AuLuGe [#186] was studied in PBEsol+D3(BJ), where its unit cell volume (6 atoms) equals 112.5 Å³ and its volume per atom equals 18.75 Å³.
WMoTi6Ge4 [#12] was studied in HSE06 hybrid DFT, where its unit cell volume equals 368.6 Å³ and its number of formula units Z equals 2.
Within r2SCAN+U, FeNa3OCl4 [#11] is found to have a unit cell volume of 403.4 Å³ and a number of formula units Z of 2.
Pb5S2Se3 [#139] was studied in r2SCAN meta-GGA, where its unit cell volume (20 atoms) equals 567.4 Å³.
Within r2SCAN+rVV10, RhRb3F6 [#225] is found to have a unit cell volume of 743.6 Å³ and a number of formula units Z of 4.
Co4MgO8 [#160] was studied in DFT (PBEsol), where its unit cell volume (hexagonal axes) equals 387.6 Å³, its number of formula units Z equals 3 and its volume per atom equals 9.939 Å³.
Within DFT (PBEsol), In3Al2Sb5 [Imm2] is found to have a unit cell volume (20 atoms) of 645.4 Å³ and a volume per atom of 32.27 Å³.
Within CHGNet 0.3.0 (machine-learned potential), Ba2InGaO4F2 [I4/mmm] is found to have a unit cell volume (20 atoms) of 294.9 Å³.
WCuO3F2 [#11] was studied in r2SCAN meta-GGA, where its unit cell volume equals 178.4 Å³ and its number of formula units Z equals 2.
Within DFT-LDA, ZnCsI3 [#36] is found to have a unit cell volume of 788.0 Å³, a number of formula units Z of 4 and a volume per atom of 39.40 Å³.
MoVCl4 [#10] was studied in DFT-LDA (remark: doubtful), where its unit cell volume equals 104.7 Å³ and its number of formula units Z equals 1.
Within r2SCAN meta-GGA, GaLiRb2F6 [#225] is found to have a unit cell volume of 543.6 Å³ and a number of atoms in the cell of 40.
CoAs2 [P21/c] was studied in r2SCAN meta-GGA, where its unit cell volume equals 183.7 Å³ and its number of atoms in the cell equals 12.
AlNiHf4 [#124] was studied in PET-OMat-S (machine-learned potential), where its unit cell volume (Z = 2) equals 229.6 Å³.
Zn2ZrY [#123] was studied in HSE06 hybrid DFT, where its unit cell volume equals 82.30 Å³ and its number of atoms in the cell equals 4.
Within r2SCAN+U+rVV10, WCoCl5 [#20] is found to have a unit cell volume (28 atoms) of 674.0 Å³.
Within r2SCAN+rVV10, gallium(III) antimonide (GaSb) [#139] is found to have a unit cell volume of 186.6 Å³ and a number of formula units Z of 4.
Within r2SCAN+rVV10, tantalum triselenide (TaSe3) [#11] is found to have a unit cell volume of 520.1 Å³, a number of atoms in the cell of 24 and a volume per atom of 21.67 Å³.
Within revTPSS, dicalcium nitride hydride (Ca2NH) [#62] is found to have a unit cell volume of 248.5 Å³ and a number of formula units Z of 4.
Within r2SCAN meta-GGA, TaCoGa [P-62m] is found to have a unit cell volume (9 atoms) of 125.9 Å³.
Within r2SCAN+rVV10, PdSbTe4 [#10] is found to have a unit cell volume (6 atoms) of 166.5 Å³.
Within DFT (PBEsol), ilmenite-type lithium metaniobate is found to have a unit cell volume (hexagonal axes, Z = 6) of 330.4 Å³.
magnesium monoxide (MgO) [#72] was studied in r2SCAN meta-GGA, where its unit cell volume (Z = 16) equals 366.7 Å³.
Cu8Y [#71] was studied in r2SCAN meta-GGA, where its unit cell volume (126 atoms) equals 1702 Å³.